Au-Zn-Al compound Au7Zn2Al [P3m1, trigonal]
functional: DFT (r2SCAN)
average atomic basin volume of gold from Bader analysis: 21.4 Å^3
average atomic basin volume of zinc from Bader analysis: 11.1 Å^3
average atomic basin volume of aluminum from Bader analysis: 6.3 Å^3

thallium mercury manganese chloride TlHg2MnCl8 [P-1, triclinic]
functional: r2SCAN+U+rVV10
average atomic basin volume of thallium from Bader analysis: 31.4 Å^3
average atomic basin volume of mercury from Bader analysis: 21.8 Å^3
average atomic basin volume of manganese from Bader analysis: 9.6 Å^3
average atomic basin volume of chlorine from Bader analysis: 27.6 Å^3

Rh2PdZn3 [Cmmm]
functional: DFT (r2SCAN)
average atomic basin volume of rhodium from Bader analysis: 16.4 Å^3
average atomic basin volume of palladium from Bader analysis: 16.1 Å^3
average atomic basin volume of zinc from Bader analysis: 10.6 Å^3

Na8Sb2S [C2/m, monoclinic]
functional: r2SCAN+rVV10
average atomic basin volume of sodium from Bader analysis: 11.4 Å^3
average atomic basin volume of antimony from Bader analysis: 72.6 Å^3
average atomic basin volume of sulfur from Bader analysis: 51.0 Å^3

BaCuBi3 [Pmn21]
functional: r2SCAN+rVV10
average atomic basin volume of barium from Bader analysis: 27.8 Å^3
average atomic basin volume of copper from Bader analysis: 17.7 Å^3
average atomic basin volume of bismuth from Bader analysis: 35.3 Å^3

rubidium lithium neptunium telluride RbLiNpTe3 [Cmcm, orthorhombic]
functional: r2SCAN+rVV10
average atomic basin volume of rubidium from Bader analysis: 29.2 Å^3
average atomic basin volume of lithium from Bader analysis: 3.8 Å^3
average atomic basin volume of neptunium from Bader analysis: 22.4 Å^3
average atomic basin volume of tellurium from Bader analysis: 49.3 Å^3

cobalt nickel germanide Co2NiGe [I4/mmm, tetragonal]
functional: DFT (r2SCAN)
average atomic basin volume of cobalt from Bader analysis: 10.6 Å^3
average atomic basin volume of nickel from Bader analysis: 11.0 Å^3
average atomic basin volume of germanium from Bader analysis: 13.2 Å^3

Mg-Zn-Sn compound Mg16Zn12Sn [Cm, monoclinic]
functional: DFT (r2SCAN)
average atomic basin volume of magnesium from Bader analysis: 7.8 Å^3
average atomic basin volume of zinc from Bader analysis: 30.7 Å^3
average atomic basin volume of tin from Bader analysis: 39.0 Å^3

AgNb2Se2S4 [C2/m, monoclinic]
functional: r2SCAN+rVV10
average atomic basin volume of silver from Bader analysis: 19.0 Å^3
average atomic basin volume of niobium from Bader analysis: 12.1 Å^3
average atomic basin volume of selenium from Bader analysis: 26.2 Å^3
average atomic basin volume of sulfur from Bader analysis: 23.0 Å^3

CuAu-ordered Ga2AsP
functional: DFT (r2SCAN)
average atomic basin volume of gallium from Bader analysis: 15.7 Å^3
average atomic basin volume of arsenic from Bader analysis: 28.1 Å^3
average atomic basin volume of phosphorus from Bader analysis: 26.4 Å^3

C7H9ClN4O4S [P-1]
functional: r2SCAN+rVV10
average atomic basin volume of carbon from Bader analysis: 9.7 Å^3
average atomic basin volume of hydrogen from Bader analysis: 4.3 Å^3
average atomic basin volume of oxygen from Bader analysis: 16.2 Å^3
average atomic basin volume of nitrogen from Bader analysis: 13.3 Å^3
average atomic basin volume of sulfur from Bader analysis: 30.8 Å^3
average atomic basin volume of chlorine from Bader analysis: 5.2 Å^3

HfRuRhZn [Pmmm]
functional: DFT (r2SCAN)
average atomic basin volume of hafnium from Bader analysis: 12.1 Å^3
average atomic basin volume of ruthenium from Bader analysis: 18.1 Å^3
average atomic basin volume of rhodium from Bader analysis: 18.0 Å^3
average atomic basin volume of zinc from Bader analysis: 11.9 Å^3

Ba-Ir-Zn compound BaIrZn2 [Cmcm, orthorhombic]
functional: DFT (r2SCAN)
average atomic basin volume of barium from Bader analysis: 28.5 Å^3
average atomic basin volume of iridium from Bader analysis: 26.6 Å^3
average atomic basin volume of zinc from Bader analysis: 18.5 Å^3

Nb-V-Ru compound NbV3Ru6 [P21/m, monoclinic]
functional: DFT (r2SCAN)
average atomic basin volume of niobium from Bader analysis: 13.3 Å^3
average atomic basin volume of vanadium from Bader analysis: 8.9 Å^3
average atomic basin volume of ruthenium from Bader analysis: 16.6 Å^3

Sc10As3P3 [P-62m, hexagonal]
functional: DFT (r2SCAN)
average atomic basin volume of scandium from Bader analysis: 12.6 Å^3
average atomic basin volume of arsenic from Bader analysis: 28.4 Å^3
average atomic basin volume of phosphorus from Bader analysis: 27.4 Å^3

W-Co-Ir compound WCo2Ir [Ama2, orthorhombic]
functional: DFT (r2SCAN)
average atomic basin volume of tungsten from Bader analysis: 13.1 Å^3
average atomic basin volume of cobalt from Bader analysis: 10.7 Å^3
average atomic basin volume of iridium from Bader analysis: 16.2 Å^3

Fr2LiNbSe4 [Fddd]
functional: r2SCAN+rVV10
average atomic basin volume of francium from Bader analysis: 44.8 Å^3
average atomic basin volume of lithium from Bader analysis: 3.7 Å^3
average atomic basin volume of niobium from Bader analysis: 15.6 Å^3
average atomic basin volume of selenium from Bader analysis: 44.1 Å^3

vanadium iron boride V3Fe5B2 [P4/mbm, tetragonal]
functional: DFT (r2SCAN)
average atomic basin volume of vanadium from Bader analysis: 9.4 Å^3
average atomic basin volume of iron from Bader analysis: 11.4 Å^3
average atomic basin volume of boron from Bader analysis: 7.9 Å^3

Ca2Al2SiO7 [P-421m]
functional: DFT (r2SCAN)
average atomic basin volume of calcium from Bader analysis: 12.3 Å^3
average atomic basin volume of aluminum from Bader analysis: 3.5 Å^3
average atomic basin volume of silicon from Bader analysis: 2.7 Å^3
average atomic basin volume of oxygen from Bader analysis: 16.3 Å^3

Mn-Co compound Mn5Co [C2/m, monoclinic]
functional: DFT (r2SCAN)
average atomic basin volume of manganese from Bader analysis: 13.5 Å^3
average atomic basin volume of cobalt from Bader analysis: 14.4 Å^3

barium zinc aluminum silicide Ba2ZnAl4Si3 [P-4m2, tetragonal]
functional: DFT (r2SCAN)
average atomic basin volume of barium from Bader analysis: 25.5 Å^3
average atomic basin volume of zinc from Bader analysis: 22.3 Å^3
average atomic basin volume of aluminum from Bader analysis: 12.5 Å^3
average atomic basin volume of silicon from Bader analysis: 31.7 Å^3

Ag2Nb3TeS6 [Amm2]
functional: DFT (r2SCAN)
average atomic basin volume of silver from Bader analysis: 21.5 Å^3
average atomic basin volume of niobium from Bader analysis: 12.9 Å^3
average atomic basin volume of tellurium from Bader analysis: 30.7 Å^3
average atomic basin volume of sulfur from Bader analysis: 20.8 Å^3

lithium yttrium titanium telluride Li3Y3TiTe8 [R-3m, rhombohedral]
functional: r2SCAN+rVV10
average atomic basin volume of lithium from Bader analysis: 4.1 Å^3
average atomic basin volume of yttrium from Bader analysis: 16.2 Å^3
average atomic basin volume of titanium from Bader analysis: 11.6 Å^3
average atomic basin volume of tellurium from Bader analysis: 45.4 Å^3

Sc2O2(SeO3) [P21/c, monoclinic]
functional: DFT (r2SCAN)
average atomic basin volume of scandium from Bader analysis: 8.6 Å^3
average atomic basin volume of selenium from Bader analysis: 15.7 Å^3
average atomic basin volume of oxygen from Bader analysis: 14.9 Å^3

magnesium vanadium oxide MgV5O10 [P1, triclinic]
functional: r2SCAN+U
average atomic basin volume of magnesium from Bader analysis: 4.8 Å^3
average atomic basin volume of vanadium from Bader analysis: 7.5 Å^3
average atomic basin volume of oxygen from Bader analysis: 13.3 Å^3

indium gallium aluminum sulfide InGaAl2S6 [C2/c, monoclinic]
functional: DFT (r2SCAN)
average atomic basin volume of indium from Bader analysis: 16.5 Å^3
average atomic basin volume of gallium from Bader analysis: 12.9 Å^3
average atomic basin volume of aluminum from Bader analysis: 5.3 Å^3
average atomic basin volume of sulfur from Bader analysis: 32.0 Å^3

pentaniobium trisilicide [I4/mcm, tetragonal]
functional: DFT (r2SCAN)
average atomic basin volume of niobium from Bader analysis: 15.4 Å^3
average atomic basin volume of silicon from Bader analysis: 17.3 Å^3

ZrTi2Ni3PdAs4 [Pm]
functional: DFT (r2SCAN)
average atomic basin volume of zirconium from Bader analysis: 13.3 Å^3
average atomic basin volume of titanium from Bader analysis: 10.4 Å^3
average atomic basin volume of nickel from Bader analysis: 12.7 Å^3
average atomic basin volume of palladium from Bader analysis: 17.5 Å^3
average atomic basin volume of arsenic from Bader analysis: 20.2 Å^3

ZrTiPd2Cu2In2 [P-4m2, tetragonal]
functional: DFT (r2SCAN)
average atomic basin volume of zirconium from Bader analysis: 14.1 Å^3
average atomic basin volume of titanium from Bader analysis: 10.8 Å^3
average atomic basin volume of palladium from Bader analysis: 20.1 Å^3
average atomic basin volume of copper from Bader analysis: 15.3 Å^3
average atomic basin volume of indium from Bader analysis: 17.8 Å^3

iron tin fluoride FeSn2F6 [P21/c, monoclinic]
functional: r2SCAN+U
average atomic basin volume of iron from Bader analysis: 9.6 Å^3
average atomic basin volume of tin from Bader analysis: 27.1 Å^3
average atomic basin volume of fluorine from Bader analysis: 16.2 Å^3

Pt-Ag-Au compound Pt2Ag4Au3 [C2/m, monoclinic]
functional: DFT (r2SCAN)
average atomic basin volume of platinum from Bader analysis: 17.8 Å^3
average atomic basin volume of silver from Bader analysis: 15.3 Å^3
average atomic basin volume of gold from Bader analysis: 18.0 Å^3

C8H18O4S4 [C2/c, monoclinic]
functional: r2SCAN+rVV10
average atomic basin volume of carbon from Bader analysis: 9.0 Å^3
average atomic basin volume of hydrogen from Bader analysis: 6.5 Å^3
average atomic basin volume of oxygen from Bader analysis: 18.3 Å^3
average atomic basin volume of sulfur from Bader analysis: 16.5 Å^3